First-principles data

1. Mn₂ZnTe₄ (Fd3̄m): r2SCAN+rVV10 minimum zinc–tellurium bond distance d_min 2.62 Å, minimum manganese–tellurium bond distance d_min 2.79 Å
2. Ni9InSb2 (P4/mmm): r2SCAN maximum ρλ over the transport axes 34.8 ×10⁻¹⁶ Ω m²
3. HgSiSb2 (I-42d): HSE06+D3 atomic volume 28.6 Å3/atom
4. MgNa₃K₃Cl₈ (R3̄m): r2SCAN+rVV10 electron effective mass m_n* (density of states) 0.46 m0, CB effective density of states at 300 K 7.7e+18 cm^-3, splitting between the lowest and second-lowest conduction bands 1.42 eV, m_h* 5.6 m0, valence band DOS mass 9.3 m0, effective density of states in the valence band at 300 K 7.2e+20 cm^-3
5. Hf₃CdN₄ (Pm3̄m): r2SCAN (remark: without LO-TO splitting) highest-frequency Γ mode without LO–TO splitting 579 1/cm
6. Sm₂As₄O₉ (P1̄): HSE06 (remark: 4f levels left out) theoretical E_g (direct) 4.57 eV
7. D022 Ni₃V: optB86b-vdW spin moment of vanadium 0.00 μ_B, spin moment of nickel 0.00 μ_B
8. CuTlPO₄ (C2/c): HSE06 highest Cu on-site moment magnitude within atom-centered spheres 0.75 μ_B